First-principles data

PET-OMAD-S (machine-learned potential) run on Mo2IrNi (Pmmm, orthorhombic) finished: unit cell volume = 54.87 Å³, number of atoms in the cell = 4, volume per atom = 13.72 Å³
PET-OMat-S (machine-learned potential) run on GaScN2 (R3m) finished: unit-cell volume (hexagonal axes) = 159.4 Å³, number of formula units Z = 3
HISS+SOC run on PtRhB2 (F222) finished: volume of the conventional unit cell (16 atoms) = 210.2 Å³
r2SCAN+rVV10 run on ScPtAs (Pnma) finished: volume of the conventional unit cell = 202.6 Å³, number of atoms in the cell = 12, volume per atom = 16.88 Å³
r²SCAN run on IrZn4Ga (C2/c, monoclinic) finished: unit cell volume = 347.0 Å³, number of formula units Z = 4
r²SCAN run on ZnCu2Al2Se6 (P1, triclinic) finished: volume of the unit cell (Z = 1) = 251.6 Å³
HSE06 run on ScIr2In (Fm-3m, cubic) finished: cell volume V (16 atoms) = 263.2 Å³, volume per atom = 16.45 Å³
HSE06 run on CaScCu2Si2 (P-3m1) finished: cell volume = 107.0 Å³, number of atoms in the cell = 6
PBEsol run on Na2CuTaS4 (I-42m, tetragonal) finished: volume of the conventional unit cell (16 atoms) = 375.1 Å³
r²SCAN run on MgNbIrZn (F-43m) finished: volume of the unit cell (Z = 4) = 245.0 Å³
MACE-MPA-0 (machine-learned potential) run on Ga2AlC2 (I4/mmm, tetragonal) (remark: doubtful: it relaxed to a cell whose proportions differ from the given one's by over 8%) finished: volume of the conventional unit cell = 128.3 Å³, number of atoms in the cell = 10, volume per atom = 12.83 Å³
r2SCAN+rVV10 run on AcCuTeO6 (P312, trigonal) finished: unit cell volume = 124.0 Å³, number of formula units Z = 1
PET-MAD-S 1.6 (machine-learned potential) run on W2MoO9 (Cmmm, orthorhombic) finished: unit cell volume (24 atoms) = 357.5 Å³
r²SCAN run on AlB2-type TaB2 finished: volume of the conventional unit cell = 27.33 Å³, number of formula units Z = 1, volume per atom = 9.110 Å³
PBEsol run on Pt3NiAl4 (P4/mmm) finished: conventional cell volume (8 atoms) = 109.7 Å³
SevenNet-l3i5 (machine-learned potential) run on PtSn2 (P31m, trigonal) finished: volume of the unit cell = 211.0 Å³, number of atoms in the cell = 9
r²SCAN run on La3NiFeS7 (P63, hexagonal) finished: volume of the unit cell (Z = 2) = 539.8 Å³
r²SCAN run on La7ScTi8Sb8O48 (P312, trigonal) finished: unit cell volume (Z = 1) = 954.0 Å³
r²SCAN run on Sc6B8NF (P3m1, trigonal) finished: cell volume V = 173.1 Å³, number of formula units Z = 1
LDA run on Ti2AgCu (P4mm, tetragonal) finished: unit-cell volume (4 atoms) = 58.25 Å³, volume per atom = 14.56 Å³
r²SCAN run on Mo2C (P-31m, trigonal) finished: unit cell volume = 112.0 Å³, number of atoms in the cell = 9
r²SCAN run on KNaSn2I6 (R3, rhombohedral) finished: unit cell volume (hexagonal axes, 30 atoms) = 1300 Å³
SevenNet-l3i5+D3(BJ) (machine-learned potential) run on Sc4InN5 (I4/mmm, tetragonal) finished: unit-cell volume = 231.0 Å³, number of formula units Z = 2
r2SCAN+rVV10 run on CsLiMoO4 (F-43m) finished: cell volume V (Z = 4) = 613.8 Å³
PBE run on RhTaO4 (I41md, tetragonal) finished: cell volume = 275.3 Å³, number of atoms in the cell = 24
r²SCAN run on Ta2Ge (Pnma) finished: unit cell volume = 202.3 Å³, number of formula units Z = 4, volume per atom = 16.86 Å³
r2SCAN+D3(BJ) run on ZrW2MoS8 (Pmm2, orthorhombic) finished: cell volume V (12 atoms) = 226.3 Å³
r²SCAN run on LiCaLaWO6 (Pc, monoclinic) finished: unit-cell volume = 243.2 Å³, number of formula units Z = 2
r²SCAN run on MgNbFe4 (F-43m, cubic) finished: cell volume V (Z = 4) = 323.3 Å³
PET-MAD-S 1.6 (machine-learned potential) run on Cu2GaBS4 (I-4) finished: unit cell volume = 260.2 Å³, number of formula units Z = 2
r²SCAN run on YNi2Mg3 (P6/mmm, hexagonal) finished: cell volume V = 111.0 Å³, number of atoms in the cell = 6
r2SCAN+rVV10 run on Sb2O3 (Cmc21, orthorhombic) finished: volume of the conventional unit cell = 344.2 Å³, number of formula units Z = 4